First-principles data

formula & theory & remark & result \\
\hline
rhombohedral MoS2(0001) on BaF2(111) & r²SCAN+rVV10 & - & ideal work of separation (W_sep) 0.26 J/m^2; shortest film–substrate distance 2.93 Å; potential step due to the interface dipole 0.11 eV \\
R-3c Fe2O3(0001) on Pnma SrCaSn(001) & r²SCAN+rVV10 & - & ideal work of separation (W_sep) 2.52 J/m^2; shortest film–substrate distance 2.22 Å; potential step due to the interface dipole 0.94 eV \\
Im-3m Li(100) on Fd-3m YPt2(100) & r²SCAN+rVV10 & - & ideal work of separation (W_sep) 2.39 J/m^2; shortest film–substrate distance 2.41 Å; ΔΦ (Li relative to YPt2) -1.35 eV \\
YSi(010) on ScBO3(10-11) & r²SCAN+rVV10 & this method failed a lab check: work of separation & ideal work of separation (W_sep) 1.34 J/m^2 \\
Pnma TiB(001) on P21/c ZrO2(11-1) & r²SCAN+rVV10 & this method failed a lab check: work of separation & ideal work of separation (W_sep) 2.24 J/m^2 \\
Cu(111) on BaZrO3(100) & r²SCAN+rVV10 & this method failed a lab check: work of separation & ideal work of separation (W_sep) 1.05 J/m^2 \\
HgIn(10-14) on ZrSiO4(110) & r²SCAN+rVV10 & this method failed a lab check: work of separation & ideal work of separation (W_sep) 0.57 J/m^2 \\
AlGaN2(100) [wurtzite (11-20)] on rhombohedral MoS2(0001) & r²SCAN+rVV10 & - & ideal work of separation (W_sep) 0.382 J/m^2; shortest film–substrate distance 2.83 Å; potential step due to the interface dipole 0.145 eV \\
P4/mbm YB4(100) on R3m MoS2(0001) & r²SCAN+rVV10 & this method failed a lab check: work of separation & ideal work of separation (W_sep) 0.893 J/m^2 \\
TiO(20-1) on TiC(100) & r²SCAN+rVV10 & - & ideal work of separation (W_sep) 4.30 J/m^2; shortest film–substrate distance 2.04 Å; ΔΦ (TiO relative to TiC) -1.93 eV \\
PtGeSe(010) on cubic SrZrO3(100) & r²SCAN+rVV10 & - & ideal work of separation (W_sep) 0.62 J/m^2; shortest film–substrate distance 2.97 Å; potential step due to the interface dipole 0.09 eV \\
V2AlC(10-10) on PtSi(101) & r²SCAN+rVV10 & - & ideal work of separation (W_sep) 2.35 J/m^2; shortest film–substrate distance 1.92 Å; ΔΦ (V2AlC relative to PtSi) -0.74 eV \\
interface between RuAl(110) and Zr-terminated orthorhombic perovskite-type SrZrO3(101) & r²SCAN+rVV10 & this method failed a lab check: a work of adhesion's change between two substrates & separation work 1.66 J/m^2; work of adhesion (lesser of the work of separation and twice the metal surface energy) 1.66 J/m^2; contact angle 113 ° \\
monoclinic HfZrO4(001) [ferroelectric hafnia (100)] on GeS(001) & r²SCAN+rVV10 & - & ideal work of separation (W_sep) 0.455 J/m^2; shortest film–substrate distance 2.63 Å; potential step due to the interface dipole 0.612 eV \\
CdTe(111)B on VS4(11-1) & r²SCAN+rVV10 & - & ideal work of separation (W_sep) 0.257 J/m^2; shortest film–substrate distance 2.59 Å; potential step due to the interface dipole 0.575 eV \\
interface between Pt(111) and B-terminated aluminium diboride-type TiB2(0001) & r²SCAN+rVV10 & this method failed its lab check & separation work 4.29 J/m^2; contact angle 0 ° \\